DFT results

crystal, symmetry, functional, cell volume V (Z = 2) [Å³]
C8H7AsO2, P21, rVV10, 398.6